Simulation summary

Formula; Theory; Remark; Result
film of orthorhombic GeSe(100) on rhombohedral Al2O3(01-12); r2SCAN+rVV10 with HSE06 band edges; -; "valence band offset ΔEv (positive if lower in Al2O3) 3.43 eV; conduction band offset ΔEc (positive if lower in Al2O3) -3.43 eV"
film of rhombohedral Fe2O3(0001) on hexagonal CdSe(0001)A; r2SCAN+rVV10 with HSE06 band edges; -; "valence band offset ΔEv (positive if lower in CdSe) -0.96 eV; conduction band offset ΔEc (positive if lower in CdSe) 1.02 eV"
film of cubic Ge(110) on tetragonal AlGaAs2(100) [zincblende (110)], coincidence cell 3; HSE06 hybrid DFT; this method missed its lab check; "valence band offset ΔEv (positive if lower in AlGaAs2) 0.89 eV; conduction band offset ΔEc (positive if lower in AlGaAs2) -0.16 eV"
Fm-3m NaI(100) on R-3m TlSbTe2(10-14); r2SCAN+rVV10 with HSE06 band edges; -; "valence band offset ΔEv (positive if lower in TlSbTe2) -1.90 eV; conduction band offset ΔEc (positive if lower in TlSbTe2) 2.46 eV"
film of rhombohedral NaTmS2(0001) on fluorite CaF2(111); r2SCAN+rVV10 with HSE06 band edges; 4f levels left out; "valence band offset ΔEv (positive if lower in CaF2) 5.29 eV; conduction band offset ΔEc (positive if lower in CaF2) -1.03 eV"
film of cubic SrS(100) on cubic HfO2(111); r2SCAN+rVV10 with HSE06 band edges; -; "valence band offset ΔEv (positive if lower in HfO2) 1.65 eV; conduction band offset ΔEc (positive if lower in HfO2) -0.37 eV"
film of orthorhombic ScAlN2(100) [wurtzite (11-20)] on orthorhombic AgCu2PS4(110); r2SCAN+rVV10 with HSE06 band edges; -; "valence band offset ΔEv (positive if lower in AgCu2PS4) 0.116 eV; conduction band offset ΔEc (positive if lower in AgCu2PS4) 1.83 eV"
film of rhombohedral InGaZnO4(11-20) on tetragonal AuI(001); r2SCAN+rVV10 with HSE06 band edges; -; "valence band offset ΔEv (positive if lower in AuI) -1.76 eV; conduction band offset ΔEc (positive if lower in AuI) -0.88 eV"
film of monoclinic InGa3N4(010) [wurtzite (11-20)] on α-CdP2(100); r2SCAN+rVV10 with HSE06 band edges; -; "valence band offset ΔEv (positive if lower in CdP2) -0.587 eV; conduction band offset ΔEc (positive if lower in CdP2) -0.517 eV"
film of cubic CsAu(100) on tetragonal Pb2ZrTiO6(110) [perovskite (100)]; r2SCAN+rVV10 with HSE06 band edges; -; valence band offset ΔEv (positive if lower in Pb2ZrTiO6) 1.40 eV
film of cubic ScN(100) on cubic Y2Ti2O7(100); r2SCAN+rVV10 with HSE06 band edges; -; "valence band offset ΔEv (positive if lower in Y2Ti2O7) 2.40 eV; conduction band offset ΔEc (positive if lower in Y2Ti2O7) -1.18 eV"
film of cubic RbBr(100) on orthorhombic Pb3O4(100); r2SCAN+rVV10 with HSE06 band edges; -; "valence band offset ΔEv (positive if lower in Pb3O4) -0.72 eV; conduction band offset ΔEc (positive if lower in Pb3O4) 2.89 eV"
film of tetragonal Pr2O2Te(102) on tetragonal Ga2AsP(001) [zincblende (100)], coincidence cell 2; r2SCAN+rVV10 with HSE06 band edges; 4f levels left out; "valence band offset ΔEv (positive if lower in Ga2AsP) -0.192 eV; conduction band offset ΔEc (positive if lower in Ga2AsP) 0.295 eV"
film of orthorhombic ScAlO3(100) on SiO2(100) (P4_12_12); r2SCAN+rVV10 with HSE06 band edges; -; "valence band offset ΔEv (positive if lower in SiO2) 1.64 eV; conduction band offset ΔEc (positive if lower in SiO2) 0.62 eV"
film of tetragonal La2O2Te(101) on trigonal MgCl2(0001); r2SCAN+rVV10 with HSE06 band edges; -; "valence band offset ΔEv (positive if lower in MgCl2) 5.96 eV; conduction band offset ΔEc (positive if lower in MgCl2) 1.57 eV"
film of cubic NaF(100) on cubic TiPtSn(100); r2SCAN+rVV10 with HSE06 band edges; -; "valence band offset ΔEv (positive if lower in TiPtSn) -4.45 eV; conduction band offset ΔEc (positive if lower in TiPtSn) 3.18 eV"